We ran r2SCAN on SnBiBaF7 (P4mm, tetragonal) and found that its ρ_calc is 6.59 g/cm³, its energy relative to competing phases is 144 meV per atom and its atomisation energy per atom is 4.28 eV atom⁻¹.

We ran HSE06 on Ag9Ge2O11N (P1, triclinic) and found that its computed smallest direct gap is 1.35 eV and its computed band gap with SOC is 1.25 eV.